Simulation summary

With r2SCAN, we obtain for PdNi3Sn3 (Cm, No. 8) a mean distance from the Pd site to its 12 nearest neighbours of 2.932 Å.